thallium tantalum selenide TlTaSe3 in #62 by r2SCAN+rVV10 -> bulk over shear modulus 2.08, longitudinal sound speed 2.70 km/s, transverse sound speed 1.46 km/s, mean sound speed 1.63 km/s, Debye temperature 164 K, minimum lattice thermal conductivity 0.36 W/(m K)
C7H7ClN2 in #9 by r2SCAN+rVV10 -> bulk over shear modulus 2.17, longitudinal sound speed 4.28 km/s, transverse sound speed 2.29 km/s, mean sound speed 2.55 km/s, Debye temperature 353 K, minimum lattice thermal conductivity 1.1 W/(m K)